Computed values

Task: estimate the r2SCAN+rVV10 result for RbLaTeSe (R3m).
Answer: volume of the conventional unit cell (hexagonal axes, 12 atoms) 442.6 Å³

Task: estimate the DFT-PBEsol result for Ni6CuIn3Au2 (Pmm2).
Answer: volume of the conventional unit cell (Z = 1) 187.9 Å³

Q: What does r2SCAN+rVV10 give for Ba₂AgBiO₆ (Fm-3m)?
A: The volume of the conventional unit cell is 592.8 Å³, the number of formula units Z is 4 and the volume per atom is 14.82 Å³.

Q: What does DFT-r2SCAN give for Cu₂Zn₃O₄ (Pca2₁)?
A: The volume of the conventional unit cell is 858.2 Å³ and the number of formula units Z is 8.

Task: estimate the r2SCAN+rVV10 result for Fr₄Sr₃CaBi₄ (P4/nmm).
Answer: volume of the conventional unit cell 1171 Å³ and number of formula units Z 2

Q: What does DFT-r2SCAN give for Cs₃SO₄F (P-43m)?
A: The volume of the conventional unit cell (Z = 1) is 209.2 Å³.

Q: What does BLYP give for NaTl₂AlF₆ (Fm-3m)?
A: The volume of the conventional unit cell is 632.4 Å³ and the number of atoms in the cell is 40.

Q: What does PET-OMAD-S (machine-learned potential) give for hcp Pt (P6₃/mmc)?
A: The volume of the conventional unit cell (2 atoms) is 30.20 Å³.